Calculated properties

PBEsol+U run on rhombohedral CsUF6 [R-3] finished: net moment = 1.00 μB/formula unit
r2SCAN run on tetragonal Sc6RuPd [I4/mmm] finished: net moment = 3.62 μB/formula unit
r²SCAN+D4 run on beta-HfNI finished: net moment = 0.00 μB/formula unit
PBE+U run on monoclinic Na5Cr2F13 [C2/m] (remark: another spin order may be lower) finished: net moment = 4.0 μB/formula unit
r2SCAN run on monoclinic Au2IrO3 [Pm] finished: net moment = 0.09 μB/formula unit
PBE run on rhombohedral FeAuNi2 [R-3m] (remark: another spin order may be lower) finished: net moment = 3.99 μB/formula unit
r2SCAN run on MnNbVO6 [R3] (remark: another spin order may be lower) finished: net moment = 1.67 μB/formula unit
r2SCAN run on orthorhombic Ba2SbO5 [Pnma] finished: net moment = 1.00 μB/formula unit
r2SCAN run on Ti5ZnB8 [P-6m2] finished: net moment = 0.00 μB/formula unit
r2SCAN run on orthorhombic Ca2MgP2 [Pnma] finished: net moment = 0.00 μB/formula unit
r²SCAN+rVV10 run on trigonal CaSc2Te3 [P-3m1] finished: net moment = 0.00 μB/formula unit
r2SCAN run on cubic Rb2SnI6 [Fm-3m] finished: net moment = 0.00 μB/formula unit
LC-ωPBE run on α-MoCl3 finished: net moment = 0.00 μB/formula unit
r²SCANh run on BaZnAsF [P4/nmm] finished: net moment = 0.00 μB/formula unit
PBEsol run on DyLuZn17 [R3m] (remark: another spin order may be lower) finished: net moment = 4.71 μB/formula unit
r2SCAN run on hexagonal LiTaO2 [P63/mmc] finished: net moment = 0.00 μB/formula unit
r²SCAN+rVV10 run on tetragonal BaAg2SnTe4 [I-42m] finished: net moment = 0.00 μB/formula unit
r2SCAN run on rhombohedral CaY [R-3m] (remark: the magnetic order is undecided) finished: net moment = 0.6 μB/formula unit
HSEsol run on tetragonal ZnGa2P4H4 [I-4] finished: net moment = 0.00 μB/formula unit
r2SCAN run on cubic HfTiNb2 [F-43m] finished: net moment = 1.47 μB/formula unit
HISS run on tetragonal MnNiAl2 [P4/mmm] finished: net moment = 3.24 μB/formula unit
r²SCAN+rVV10 run on orthorhombic Cs6AuSbTe [P212121] finished: net moment = 0.00 μB/formula unit
r2SCAN run on NbSiO3(PO4) [P21] finished: net moment = 0.00 μB/formula unit
BLYP run on trigonal NiAuCo2In2 [P3m1] (remark: another spin order may be lower) finished: net moment = 1.98 μB/formula unit
r2SCAN run on tetragonal AgCuB2Se4 [I-4] finished: net moment = 0.00 μB/formula unit
optB88-vdW run on tetragonal V2CoNiSi2 [P-4m2] (remark: doubtful; another spin order may be lower) finished: net moment = 0.61 μB/formula unit
r2SCAN run on trigonal MgTa2O6 [P321] finished: net moment = 0.00 μB/formula unit
r2SCAN run on tetragonal Na3CoO2 [P42/mnm] (remark: other calculations of this phase find no net moment) finished: net moment = 2.00 μB/formula unit
r2SCAN run on tetragonal Cr3Ni3Pd [P4/mmm] finished: net moment = 0.55 μB/formula unit
BEEF-vdW run on Cr4CoGaS8 [F-43m] (remark: other calculations of this phase find no net moment) finished: net moment = 13.87 μB/formula unit
LDA run on MnFe2Si [Fm-3m] (remark: other calculations of this phase find no net moment) finished: net moment = 3.00 μB/formula unit
r2SCAN run on rhombohedral Ca21HgSn6Te28 [R-3] finished: net moment = 0.00 μB/formula unit